DFT results

## CsHgTaCl6 (space group P312)
r²SCAN+rVV10 results
nearest neighbours (Ta–Cl): 2.36 Å
nearest neighbours (Hg–Cl): 3.38 Å
nearest neighbours (Cs–Cl): 3.47 Å

## LiBeP (space group P4/nmm)
r²SCAN results
mean on site force constant (Li): 34 N/m
mean on site force constant (Be): 111 N/m
mean on site force constant (P): 160 N/m

## Ga4Al2N5P (space group Cm)
HSE06 results
calculated smallest direct gap: 1.041 eV

## GaAs0.875P0.125/Al0.25Ga0.75As on GaAs(001)
HSE06 + spin-orbit coupling results
electron barrier from the first layer into the second: 0.111 eV
hole barrier from the first layer into the second: 0.112 eV
calculated first layer's gap: 1.401 eV
calculated second layer's gap: 1.623 eV

## BaPtRuO6 (space group P312)
HSE06 results
calculated gap of one spin: 1.93 eV

## Zr2Pd2InSb (space group I-42d), Co substituting for Pd, 1 in 8
HSE06 results
calculated gap between filled and empty levels: 0.000 eV

## monolayer MoSSe (S side down) on Pt(110)
r²SCAN+rVV10 results
unrelaxed work of separation: 1.67 J/m²
spacing: 2.16 Å
work function of the contact: 5.41 eV
change of vacuum level on adding the sheet: -1.01 eV

## takedaite (calcium orthoborate), N incorporated on the O sublattice
r²SCAN with HSE06 band edges results
transition level below conduction band (+2/+1): 6.33 eV
transition level above valence band (+1/0): 0.76 eV
transition level below conduction band (+1/0): 6.00 eV
transition level above valence band (0/-1): 2.80 eV
transition level below conduction band (0/-1): 3.95 eV

## Zn0.375Cd0.625S0.6875Te0.3125/InP on InP(110)
HSE06 + spin-orbit coupling results
remark: this method failed a lab check: barrier for electrons
electron barrier from the first layer into the second: -0.007 eV

## KAl2NbO6 (space group C2/m)
r²SCAN results
mean distance from the Al site to its first shell of neighbours: 2.185 Å

## Ag(BF4)3 (space group R3c)
r²SCAN results
nearest neighbours (B–F): 1.33 Å
nearest neighbours (Ag–F): 2.11 Å

## Li4AgCl5 (space group R3m), ε_[1-100] = -2%, uniaxial
r²SCAN results
mean transverse strain: 0.728 %

## Nb4ZnC2 (space group Cmcm)
r²SCAN results
states at the Fermi level per eV per atom of its element (Nb 4d): 0.64
states at the Fermi level per eV per atom of its element (Zn 3d): 0.031
states at the Fermi level per eV per atom of its element (C 2p): 0.062

## TlBa3US6 (space group R-3c)
r²SCAN+rVV10 results
mean on site force constant (Tl): 33 N/m
mean on site force constant (Ba): 64 N/m
mean on site force constant (U): 270 N/m
mean on site force constant (S): 81 N/m

## Sc3Ru2Cu (space group Cmmm)
r²SCAN results
interband ε2 (3 eV): 14
interband ε2 (5 eV): 11

## InNpI4 (space group C2/c)
r²SCAN+rVV10 results
mean Bader charge (In): 0.65 e
mean Bader charge (Np): 1.80 e
mean Bader charge (I): -0.61 e